Simulation summary

[HSE] cubic Ca3PBr3 [I4132, No. 214]: calculated minimum direct energy gap = 2.93 eV, calculated energy gap including spin-orbit interaction = 2.88 eV
[r²SCAN] tetragonal Re3Gd2Si5 [P4/mnc, No. 128]: Gd 5d orbital occupancy per atom = 2.3, mean energy of the filled gadolinium 5d states measured from the Fermi level = -3.05 eV, Gd 4f orbital occupancy per atom = 7.1, mean energy of the filled gadolinium 4f states measured from the Fermi level = -4.99 eV, Re 5d orbital occupancy per atom = 6.2, mean energy of the filled rhenium 5d states measured from the Fermi level = -2.79 eV
[r²SCAN] monoclinic BaSbF7 [P21/c, No. 14]: shortest Sb–F bond length = 1.88 Å, shortest Ba–F bond length = 2.43 Å
[HSE06+BSE] tetragonal NiK2H4 [I4/mmm, No. 139]: photon energy of the first optically allowed exciton resonance = 1.716 eV